Computed values

| Crystal | Space group | Functional | Electronic permittivity by r2SCAN |
|---|---|---|---|
| LiLuO2 | I41/amd | DFT (r2SCAN) | 3.65 |
| triclinic Ni2P3S | P-1 | DFT (r2SCAN) | 18.12 |
| trigonal TlZnMoO4(OH) | P3_1 | DFT (r2SCAN) | 3.57 |
| trigonal MgGe2Se3 | P-3m1 | DFT (r2SCAN) | 16.88 |